{"compound": "Rb2Mg3O4", "space_group": "Ibam", "method": "DFT (r2SCAN)", "magnetic moment [μB/formula unit]": 0.00}
{"compound": "cesium plutonyl chloride", "space_group": "C2/m", "method": "hybrid DFT (HSE06)", "magnetic moment per formula unit [μB]": 2.00}